- P1 Sr1 (P-62m): a learned potential, harmonic, on a structure that the potential relaxed and DFT didn't ω_upper/ω_lower of the lowest phonon gap (MLIP, 1 if none) 1.37, vibrational zero-point energy calculated with a machine learning force field 32.9 meV per atom, S_vib (298 K, MLIP) 65.2 J/(mol K)
- Ge1 N4 Zr2 (Pmma): PET-MAD, harmonic, on a structure that the potential relaxed and DFT didn't ω_upper/ω_lower of the lowest phonon gap (MLIP, 1 if none) 1, vibrational zero-point energy calculated with a machine learning force field 73.8 meV per atom, S_vib (298 K, MLIP) 117.6 J/(mol K)
- Ca2 O1 Se1 (Pmmn): PET-MAD, harmonic, on a structure that the potential relaxed and DFT didn't ω_upper/ω_lower of the lowest phonon gap (MLIP, 1 if none) 1, vibrational zero-point energy calculated with a machine learning force field 41.1 meV per atom, S_vib (298 K, MLIP) 113.6 J/(mol K)
- Ca8 Mn15 Sb16 Sn1 (Cm), element: Sn: a learned potential, harmonic, on a structure that the potential relaxed and DFT didn't ω_upper/ω_lower of the lowest phonon gap (MLIP, 1 if none) 1, vibrational zero-point energy calculated with a machine learning force field 23.9 meV per atom, S_vib (298 K, MLIP) 1592 J/(mol K), average vibrational frequency of Sn from a machine-learning potential 103 1/cm, √⟨u²⟩ per Cartesian direction for Sn at T = 298 K (machine-learned force field) 0.117 angstrom
- Si1 Ta7 (C2/m): PET-MAD, harmonic, on a structure that the potential relaxed and DFT didn't ω_upper/ω_lower of the lowest phonon gap (MLIP, 1 if none) 1.87, vibrational zero-point energy calculated with a machine learning force field 27.5 meV per atom, S_vib (298 K, MLIP) 297.6 J/(mol K)
- Ag2 Cl7 Sc1 (P-1): a learned potential, harmonic, on a structure that the potential relaxed and DFT didn't ω_upper/ω_lower of the lowest phonon gap (MLIP, 1 if none) 1, vibrational zero-point energy calculated with a machine learning force field 31.7 meV per atom, S_vib (298 K, MLIP) 354 J/(mol K)
- Ag2InGe (P21/m): PET-MAD, harmonic, on a structure that the potential relaxed and DFT didn't ω_upper/ω_lower of the lowest phonon gap (MLIP, 1 if none) 1, vibrational zero-point energy calculated with a machine learning force field 21.4 meV per atom, S_vib (298 K, MLIP) 174.8 J/(mol K)
- Ni1 Ru1 W1 (P-6m2): PET-OMat, harmonic, on a structure that the potential relaxed and DFT didn't ω_upper/ω_lower of the lowest phonon gap (MLIP, 1 if none) 1, vibrational zero-point energy calculated with a machine learning force field 31.5 meV per atom, S_vib (298 K, MLIP) 96.9 J/(mol K)